Calculated properties

At the r2SCAN+rVV10 level, CH3Cl in Cmc21 shows a distance to the next valence band of 0.00 eV.

At the r2SCAN level, elpasolite K2LiScF6 in Fm-3m shows a distance to the next valence band of 0.00 eV.

According to r2SCAN, Ca2SnO2S2 in C2/m has a distance to the next valence band of 0.53 eV.

At the r2SCAN level, Fr2RbInF6 in Fm-3m shows a distance to the next valence band of 0.00 eV.

According to r2SCAN+rVV10, C18H12FNO3 in P-1 has a distance to the next valence band of 0.21 eV.

According to r2SCAN+rVV10, Rb2AgSrCl5 in Cmc21 has a distance to the next valence band of 0.00 eV.

At the r2SCAN level, NaBa4Re3O12 in Im-3m shows a distance to the next valence band of 0.00 eV.

At the r2SCAN level, Ca3N2 in C2/m shows a distance to the next valence band of 0.09 eV.